According to r²SCAN, the Mössbauer signal from 119Sn nuclei in tetragonal Zr₂Ni₂Sn intermetallic (P4/mbm) has a tin isomer shift referenced to SnO₂ or CaSnO₃ of 1.51 mm/s, a Mössbauer quadrupole splitting of tin of -0.86 mm/s, a principal EFG component Vzz at the Sn site of 10.4 ×10²¹ V/m² and an EFG asymmetry parameter η at the Sn site of 0.00.